| compound | space group | method | result |
|---|---|---|---|
| Y5PSe5 | C2/m | r²SCAN+rVV10 | energy above hull (E_hull) 0.0 meV/atom; E_coh 5.68 eV per atom; N(EF) 0.28 per eV per atom; bare Sommerfeld coefficient 7.4 mJ/(mol K²); density ρ 5.19 g/cm³ |
| GaCoV2 | Immm | r²SCAN | energy above hull (E_hull) 67 meV/atom; E_coh 4.46 eV per atom; N(EF) 0.54 per eV per atom; bare Sommerfeld coefficient 5.04 mJ/(mol K²); density ρ 7.50 g/cm³ |
| U6Fe16Si7C | Fm-3m | r²SCAN | energy above hull (E_hull) 50 meV/atom; E_coh 5.15 eV per atom; N(EF) 0.87 per eV per atom; bare Sommerfeld coefficient 61.2 mJ/(mol K²); density ρ 9.96 g/cm³; formation energy per atom including spin-orbit coupling -0.261 eV per atom |
| Cu4Ti3 | I4/mmm | r²SCAN | energy above hull (E_hull) 0.0 meV/atom; E_coh 4.37 eV per atom; N(EF) 0.35 per eV per atom; bare Sommerfeld coefficient 5.81 mJ/(mol K²); density ρ 6.89 g/cm³ |